Calculated properties

CaGe3 (R-3m) by r²SCAN → width of hyperbolic range 0.00 eV, mean interband ε2 from 800 to 2500 nm 60
La$_{6}$Pt$_{2}$In (C2/m) by r²SCAN → width of hyperbolic range 0.00 eV, mean interband ε2 from 800 to 2500 nm 45
BaZn$_{6}$Al$_{2}$ (P4/mmm) by r²SCAN → width of hyperbolic range 0.00 eV, mean interband ε2 from 800 to 2500 nm 58
Mg$_{5}$Rh$_{2}$Pt (Pbam) by r²SCAN → width of hyperbolic range 0.00 eV, mean interband ε2 from 800 to 2500 nm 38